Calculated properties

[a learned potential (on structures that it relaxed and DFT didn't)] MgMnO3 (space group R-3), ion: Cu, by: interstitial, directions: 1: MLIP migration barrier of interstitial Cu along the lowest-energy path = 2.46 eV